When ordered FeAs₀.₅P₀.₅ (Pmc2₁) is calculated with r²SCAN, the elastic constant (C44) is 119 GPa, the elastic constant (C55) is 134 GPa and the elastic constant (C66) is 123 GPa.
When TaCa₂N₃ (Cmc2₁) is calculated with r²SCAN, the mean Bader charge (Ca) is 1.49 e, the mean Bader charge (Ta) is 2.42 e and the mean Bader charge (N) is -1.80 e.
When EuSrGe₂N₄ (I4̄) is calculated with r2SCAN+U, the mean spins with what they induce (Eu) is 6.99 μB.
When Th4Pt3Au (Imm2) is calculated with r²SCAN, the formation energy is -1.1 eV/atom.
When MoV₂CrO₆ (R3) (evaluated at temperature T = 300 K) is calculated with r2SCAN+U, the frequency below which heat is carried in 100 nm grains (50%) is 120 cm-1 and the frequency below which heat is carried in 100 nm grains (90%) is 253 cm-1.
When YV6Sn4 (R-3m) is calculated with r²SCAN, the states at the Fermi level per eV per atom of its element (Y 4d) is 0.24, the states at the Fermi level per eV per atom of its element (V 3d) is 0.62, the states at the Fermi level per eV per atom of its element (Sn 5s) is 0.006 and the states at the Fermi level per eV per atom of its element (Sn 5p) is 0.086.
We ran r²SCAN on W₃TiN₄ (Pm3̄m) and found that its volume is 10 Å³/atom.
When Mn₂Zr₃ (C2/c) is calculated with r²SCAN, the mean Bader charge (Zr) is 0.77 e and the mean Bader charge (Mn) is -1.15 e.
We ran rVV10 on monazite-type strontium selenate and found that its formation energy is -1.8 eV/atom. Measurements on it find a formation enthalpy of -1142.6 kJ/mol (298 K).
When IrRb₂Cl₄F₂ (C2/m) is calculated with r2SCAN+rVV10, the energy above hull is 28 meV/atom, the cohesive energy is 3.61 eV/atom, the density is 4.15 g/cm³, the formation energy with spin-orbit coupling is -1.823 eV/atom and the cohesive energy with spin-orbit coupling is 3.53 eV/atom.
We ran r2SCAN+rVV10 on SnBaOTe (Pnma) and found that its field gradient Vzz (Ba) is 6.97 ×10²¹ V/m², its field gradient's asymmetry (Ba) is 0.84, its quadrupole coupling size (Ba) is 39.8 MHz, its highest NQR line (Ba) is 22.1 MHz, its field gradient Vzz (Sn) is -29.3 ×10²¹ V/m² and its field gradient's asymmetry (Sn) is 0.04.
We ran r²SCAN on Ru₂Ti₂Si (R3̄m) and found that its magnetic moment is 0.0 μB/atom.